r2SCAN gives monoclinic ZnCo2FeC (space group C2/m, monoclinic) an iron electric field gradient (V_zz) of -10.2 ×10²¹ V/m², an asymmetry parameter η of the Fe EFG tensor of 0.10, a cobalt electric field gradient (V_zz) of -3.57 ×10²¹ V/m², an asymmetry parameter η of the Co EFG tensor of 0.50, an absolute value of the nuclear quadrupole coupling constant of cobalt of 36.2 MHz and a highest Co NQR frequency of 7.56 MHz.

r²SCAN+rVV10 predicts that monoclinic Re2SCl12 (space group P2_1/m, monoclinic) has a sulfur electric field gradient (V_zz) of -14.5 ×10²¹ V/m², an asymmetry parameter η of the S EFG tensor of 0.03, an absolute value of the nuclear quadrupole coupling constant of sulfur of 24.3 MHz and a highest S NQR frequency of 12.1 MHz.